DFT results

Formula; Space group; Method; Result
NbWC; P4/nmm; r2SCAN meta-GGA; "unit cell volume 78.60 Å³; number of atoms in the cell 6"
monoclinic KNa2CaFe2P3O12; C2/c; r2SCAN+U; "unit cell volume 1060 Å³; number of formula units Z 4; volume per atom 12.62 Å³"